r²SCAN run on Sc2HfRu3 (P-3m1) finished: average Sc Bader charge = 1.50 e, average Hf Bader charge = 1.48 e, average Ru Bader charge = -1.49 e
r2SCAN shifted to the HSE06 gap run on CaZnOSe (Pca21) finished: optical absorption edge at 1 μm⁻¹ (direct transitions only) = 3.15 eV, theoretical energy difference ΔE (absorption onset minus band gap) = 0.10 eV, optical absorption edge at 10 μm⁻¹ (direct transitions only) = 4.08 eV, direct-transition absorption coefficient α(589 nm) = 0.00 per μm, ideal solar conversion efficiency of a 0.5 micron thick PV cell without phonon-assisted absorption = 3.2 %